compound & symmetry & system & theory & remark & result \\
\hline
Ge2 O5 Sr1 & C2/c & - & DFT-r2SCAN & - & highest polar longitudinal frequency 839 cm-1 \\
Al1 Co1 Si1 & F$\bar{4}$3m & Cu-on-Co substitution, 1 in 8 & DFT-PBEsol & - & density of states within about 0.4 eV of the Fermi level 0.583 states/eV per atom \\
zinc indate (ZnIn$_2$O$_4$) & Pnma & - & DFT-r2SCAN & without LO-TO splitting & highest zone-center phonon 707 cm⁻¹ \\
BaAl2O4 & P212121 & (101) surface, ending in Ba4O4 over O, from the bulk band edges & DFT-r2SCAN & - & surface electron affinity 0.39 eV \\
Cu2BeSnS4 & I-42m & - & r2SCAN+rVV10 & - & volume 18.1 Å³ per atom \\
Se2 Te1 & C2 & at 300 K & r2SCAN+rVV10 & - & lattice thermal conductivity (a) 1.1 W/(m K); lattice thermal conductivity (b) 1.5 W/(m K); lattice thermal conductivity (c) 3.7 W/(m K) \\
BaCu3P3 & Pm-3n & - & DFT-r2SCAN & - & shear modulus 22.1 GPa; Young's modulus 61.1 GPa; Poisson ratio 0.38; density 5.30 g/cm³; hydrostatic bulk modulus 87.1 GPa; universal anisotropy index 1.2 \\
tetragonal LaVO4 & I41/amd & +0.75% biaxial strain in the (001) plane & DFT-r2SCAN & - & energy relative to the unstrained cell 0.833 meV/atom; mean in-plane stress, positive in tension 1.411 GPa \\